DFT results

compound; symmetry; functional; real part of the dielectric constant at a wavelength of 633 nm; imaginary part of the dielectric function at 633 nm
rhombohedral AgTa4Te8; #166; r2SCAN+rVV10; 2.2; 6.6